Crystal; Space group; System; Theory; Workfunction [eV]
intermetallic MnAu3Al; P21/m, No. 11; (100)-oriented surface; DFT (r2SCAN); 4.49